Calculated properties

At the r2SCAN+U level, MnAl₂TeO₈ (space group No. 65) (T = 300 K) shows an intragranular κ_lat along the a axis (grain size 100 nm) of 20 W/m·K, a b-axis κ_ph within one 100 nm crystallite of 12 W/m·K and an intragranular κ_lat along the c axis (grain size 100 nm) of 25 W/m·K.
According to r2SCAN+rVV10, rubidium copper trichloride (space group No. 15) (T = 300 K) has an intragranular κ_lat along the a axis (grain size 100 nm) of 0.49 W/m·K, a b-axis κ_ph within one 100 nm crystallite of 0.43 W/m·K and an intragranular κ_lat along the c axis (grain size 100 nm) of 0.69 W/m·K.
At the DFT (r2SCAN) level, copper niobate (space group No. 2) (T = 300 K) shows an intragranular κ_lat along the a axis (grain size 100 nm) of 7.1 W/m·K, a b-axis κ_ph within one 100 nm crystallite of 6.1 W/m·K and an intragranular κ_lat along the c axis (grain size 100 nm) of 4.7 W/m·K.
According to DFT (r2SCAN), LaAl(PO4)2 (space group P-3) (at 600 K) has an intragranular κ_lat along the a axis (grain size 100 nm) of 2.2 W/m·K, a b-axis κ_ph within one 100 nm crystallite of 2.2 W/m·K and an intragranular κ_lat along the c axis (grain size 100 nm) of 1.5 W/m·K.
At the r2SCAN+U level, lanthanum nickel manganite (space group No. 14) (T = 600 K) shows an intragranular κ_lat along the a axis (grain size 100 nm) of 2.1 W/m·K, a b-axis κ_ph within one 100 nm crystallite of 2.0 W/m·K and an intragranular κ_lat along the c axis (grain size 100 nm) of 1.9 W/m·K.
According to DFT (r2SCAN), gallium tantalate (space group No. 30) (T = 600 K) has an intragranular κ_lat along the a axis (grain size 100 nm) of 3.3 W/m·K, a b-axis κ_ph within one 100 nm crystallite of 3.1 W/m·K and an intragranular κ_lat along the c axis (grain size 100 nm) of 2.3 W/m·K.
At the DFT (r2SCAN) level, Cs2LiAsO4 (space group Cmc21) (at 300 K) shows an intragranular κ_lat along the a axis (grain size 100 nm) of 1.2 W/m·K, a b-axis κ_ph within one 100 nm crystallite of 0.56 W/m·K and an intragranular κ_lat along the c axis (grain size 100 nm) of 0.81 W/m·K.
According to r2SCAN+rVV10, YBiSe3 (space group R3m) (at 300 K) has an intragranular κ_lat along the a axis (grain size 100 nm) of 2.7 W/m·K, a b-axis κ_ph within one 100 nm crystallite of 2.7 W/m·K and an intragranular κ_lat along the c axis (grain size 100 nm) of 0.45 W/m·K.
According to DFT (r2SCAN), Mn₂GaCr₃Se₈ (space group No. 166) (T = 300 K) has an intragranular κ_lat along the a axis (grain size 100 nm) of 3.5 W/m·K, a b-axis κ_ph within one 100 nm crystallite of 3.5 W/m·K and an intragranular κ_lat along the c axis (grain size 100 nm) of 3.3 W/m·K.
At the r2SCAN+rVV10 level, Sr₆Te₅Se (space group No. 12) (T = 300 K) shows an intragranular κ_lat along the a axis (grain size 100 nm) of 4.2 W/m·K, a b-axis κ_ph within one 100 nm crystallite of 3.6 W/m·K and an intragranular κ_lat along the c axis (grain size 100 nm) of 4.2 W/m·K.
According to DFT (r2SCAN), olivine-type Mg₂SiS₄ (T = 600 K) has an intragranular κ_lat along the a axis (grain size 100 nm) of 1.5 W/m·K, a b-axis κ_ph within one 100 nm crystallite of 1.9 W/m·K and an intragranular κ_lat along the c axis (grain size 100 nm) of 2.8 W/m·K.
At the DFT (r2SCAN) level, MgZnO2 (space group P3m1) (at 600 K) shows an intragranular κ_lat along the a axis (grain size 100 nm) of 4.6 W/m·K, a b-axis κ_ph within one 100 nm crystallite of 4.6 W/m·K and an intragranular κ_lat along the c axis (grain size 100 nm) of 2.9 W/m·K.
According to r2SCAN+rVV10, calcium hydride bromide (space group No. 129) (T = 600 K) has an intragranular κ_lat along the a axis (grain size 100 nm) of 2.2 W/m·K, a b-axis κ_ph within one 100 nm crystallite of 2.2 W/m·K and an intragranular κ_lat along the c axis (grain size 100 nm) of 0.80 W/m·K.
According to DFT (r2SCAN), SrRuO₄ (space group No. 141) (T = 300 K) has an intragranular κ_lat along the a axis (grain size 100 nm) of 2.0 W/m·K, a b-axis κ_ph within one 100 nm crystallite of 2.0 W/m·K and an intragranular κ_lat along the c axis (grain size 100 nm) of 3.1 W/m·K.
According to DFT (r2SCAN), RbPd₂F₅ (space group No. 74) (T = 300 K) has an intragranular κ_lat along the a axis (grain size 100 nm) of 0.65 W/m·K, a b-axis κ_ph within one 100 nm crystallite of 1.4 W/m·K and an intragranular κ_lat along the c axis (grain size 100 nm) of 1.0 W/m·K.
According to DFT (r2SCAN), SrCaCuO₃ (space group No. 12) (T = 300 K) has an intragranular κ_lat along the a axis (grain size 100 nm) of 4.3 W/m·K, a b-axis κ_ph within one 100 nm crystallite of 5.8 W/m·K and an intragranular κ_lat along the c axis (grain size 100 nm) of 3.7 W/m·K.
According to r2SCAN+U, ZrVSi2O7 (space group C2) (at 600 K) has an intragranular κ_lat along the a axis (grain size 100 nm) of 3.2 W/m·K, a b-axis κ_ph within one 100 nm crystallite of 2.6 W/m·K and an intragranular κ_lat along the c axis (grain size 100 nm) of 2.9 W/m·K.
According to r2SCAN+U, SrMn(PO4)2 (space group P-3) (at 600 K) has an intragranular κ_lat along the a axis (grain size 100 nm) of 2.0 W/m·K, a b-axis κ_ph within one 100 nm crystallite of 2.0 W/m·K and an intragranular κ_lat along the c axis (grain size 100 nm) of 1.1 W/m·K.
According to DFT (r2SCAN), Cs₂Al₂O(PO₄)₂ (space group No. 2) (T = 300 K) has an intragranular κ_lat along the c axis (grain size 100 nm) of 0.67 W/m·K.
At the DFT (r2SCAN) level, beta-OsP4 (space group P-1) (at 300 K) shows an intragranular κ_lat along the a axis (grain size 100 nm) of 10 W/m·K, a b-axis κ_ph within one 100 nm crystallite of 10 W/m·K and an intragranular κ_lat along the c axis (grain size 100 nm) of 9.9 W/m·K.
According to DFT (r2SCAN), Sc₇BCl₁₂ (space group No. 146) (T = 600 K) has an intragranular κ_lat along the a axis (grain size 100 nm) of 0.90 W/m·K, a b-axis κ_ph within one 100 nm crystallite of 0.90 W/m·K and an intragranular κ_lat along the c axis (grain size 100 nm) of 1.2 W/m·K.
At the r2SCAN+U level, Ba4NiSbO8 (space group Cmmm) (at 300 K) shows an intragranular κ_lat along the a axis (grain size 100 nm) of 3.6 W/m·K, a b-axis κ_ph within one 100 nm crystallite of 2.3 W/m·K and an intragranular κ_lat along the c axis (grain size 100 nm) of 3.7 W/m·K.
At the r2SCAN+U level, BiNiO(AsO₄) (space group No. 2) (T = 300 K) shows an intragranular κ_lat along the a axis (grain size 100 nm) of 3.0 W/m·K, a b-axis κ_ph within one 100 nm crystallite of 3.2 W/m·K and an intragranular κ_lat along the c axis (grain size 100 nm) of 3.0 W/m·K.
According to r2SCAN+U, double perovskite Ca₂CoWO₆ (T = 600 K) has an intragranular κ_lat along the a axis (grain size 100 nm) of 2.3 W/m·K, a b-axis κ_ph within one 100 nm crystallite of 2.2 W/m·K and an intragranular κ_lat along the c axis (grain size 100 nm) of 2.3 W/m·K.